Calculated properties

hexagonal SrMg6In4 (space group P-6m2) | r²SCAN | permittivity at 633 nm (ε1) -13 | permittivity at 633 nm (ε2) 38